First-principles data

According to DFT-PBEsol, MgO6Sc2Si (space group R-3) has an elastic stiffness constant C33 of 252.3 GPa, an elastic stiffness constant C44 of 80.48 GPa, a Voigt-Reuss-Hill Poisson ratio ν_VRH of 0.247, an isotropic aggregate VP of 8.297 km/s, a transverse elastic wave velocity in the polycrystal of 4.812 km/s and an elastic-constant Debye temperature TD of 741.6 K.

At the DFT-PBEsol level, zircon-type yttrium chromate(V) shows an elastic stiffness constant C33 of 311 GPa, an elastic stiffness constant C44 of 45.8 GPa and an elastic stiffness constant C66 of 14.4 GPa.

According to BLYP, antifluorite magnesium germanide (space group Fm-3m) has an elastic stiffness constant C33 of 102 GPa, an elastic stiffness constant C44 of 39.2 GPa and an elastic stiffness constant C66 of 39.2 GPa. When Mg2Ge (Fm-3m) is measured, the C44 is 46.5 GPa.